Simulation summary

[DFT (r2SCAN)] Au3Mn2 in No. 139 (remark: not the ground state; without LO-TO splitting): highest zone-center phonon frequency = 195 cm-1
[DFT (r2SCAN)] Y5GeSe4 in No. 71: unscreened plasma energy of free electrons = 4.57 eV, least unscreened plasma energy over polarisations = 4.03 eV, lowest plasmon = 1.68 eV, width of clear window above plasmon = 0.00 eV, sunlight absorbed by an opaque piece = 51 %, daylight through a 10 nm film = 57 %
[r2SCAN+rVV10] BaAg2VSe3S in P1: bulk modulus = 41 GPa
[r2SCAN+rVV10] AuSbSe in No. 8: shear modulus = 20.4 GPa, Young's modulus = 52.2 GPa, Poisson ratio = 0.28, density = 9.03 g/cm³, hydrostatic bulk modulus = 29.0 GPa, universal anisotropy index = 5.8